Calculated properties

At the r2SCAN level, the RuMn4W5 (1 0 3) surface (P4/mmm, no. 123) shows an E_surf of 2.65 J m-2.